compound	symmetry	method	result
C5H8S3	C2/c	r2SCAN+rVV10	volume of the conventional unit cell (64 atoms) 741.7 Å³
Ca3GaO	Pm-3m, #221	SOGGA11	cell volume 118.3 Å³; number of formula units Z 1
NiCu2Al	F-43m, #216	LAK	unit cell volume 194.9 Å³; number of atoms in the cell 16
delafossite copper scandium oxide	R-3m, #166	MACE-MPA-0+D3(BJ) (machine-learned potential)	cell volume V (hexagonal axes) 153.7 Å³; number of atoms in the cell 12